Calculated properties

Compound & Symmetry & Method & Result \\
\hline
defect chalcopyrite ZnGa₂S₄ & - & r²SCAN & electron Fröhlich parameter α_e 0.606; polaron binding energy for electrons 24 meV; polaronic electron mass 0.28 m_e; hole–LO-phonon Fröhlich coupling α_h 1.27; h⁺ polaron binding energy 52 meV \\
CdZnO₂ & Cmc2₁, orthorhombic & r²SCAN & electron Fröhlich parameter α_e 0.453; polaron binding energy for electrons 26 meV; polaronic electron mass 0.12 m_e; hole–LO-phonon Fröhlich coupling α_h 1.62; h⁺ polaron binding energy 96 meV; polaron-renormalized hole effective mass 1.7 m_e \\
ScOF & P2₁/c, monoclinic & r²SCAN & electron Fröhlich parameter α_e 8.28; hole–LO-phonon Fröhlich coupling α_h 6.12; mean LO phonon frequency ω_LO 75 meV \\
Ba2SeS & R-3m & r2SCAN+rVV10 and r2SCAN & electron Fröhlich parameter α_e 2.09; polaron binding energy for electrons 57 meV; polaronic electron mass 0.67 m_e; hole–LO-phonon Fröhlich coupling α_h 2.80; h⁺ polaron binding energy 77 meV; polaron-renormalized hole effective mass 1.6 m_e \\
TmAl₃(BO₃)₄ & R32, rhombohedral & r²SCAN & electron Fröhlich parameter α_e 5.43; polaron binding energy for electrons 427 meV; mean LO phonon frequency ω_LO 71 meV \\
LiCuO₂ & C2/m, monoclinic & r²SCAN & electron Fröhlich parameter α_e 1.47; polaron binding energy for electrons 92 meV; polaronic electron mass 1.2 m_e; mean LO phonon frequency ω_LO 62 meV \\
CuNbO₃ & P2₁/c, monoclinic & r²SCAN & electron Fröhlich parameter α_e 1.60; polaron binding energy for electrons 105 meV; polaronic electron mass 1.7 m_e; hole–LO-phonon Fröhlich coupling α_h 2.70; h⁺ polaron binding energy 178 meV; polaron-renormalized hole effective mass 6.5 m_e \\
InZr₃F₁₅ & R-3c, rhombohedral & r²SCAN & electron Fröhlich parameter α_e 15.7; hole–LO-phonon Fröhlich coupling α_h 15.7; mean LO phonon frequency ω_LO 65 meV \\
WO3 & P21/c & r²SCAN & electron Fröhlich parameter α_e 2.08; polaron binding energy for electrons 177 meV; hole–LO-phonon Fröhlich coupling α_h 3.95; h⁺ polaron binding energy 346 meV; mean LO phonon frequency ω_LO 84 meV \\
La₂MgO₄ & I4/mmm, tetragonal & r²SCAN & electron Fröhlich parameter α_e 2.36; polaron binding energy for electrons 140 meV; polaronic electron mass 0.92 m_e; hole–LO-phonon Fröhlich coupling α_h 5.47; h⁺ polaron binding energy 331 meV; mean LO phonon frequency ω_LO 57 meV \\
NdCuOTe & P4/nmm, tetragonal & r²SCAN & electron Fröhlich parameter α_e 1.52; polaron binding energy for electrons 52 meV; polaronic electron mass 1.3 m_e; hole–LO-phonon Fröhlich coupling α_h 1.34; h⁺ polaron binding energy 46 meV; polaron-renormalized hole effective mass 0.80 m_e \\
Cu₂MgTiSe₄ & I-42m, tetragonal & r²SCAN & electron Fröhlich parameter α_e 0.476; polaron binding energy for electrons 16 meV; polaronic electron mass 0.87 m_e; mean LO phonon frequency ω_LO 33 meV \\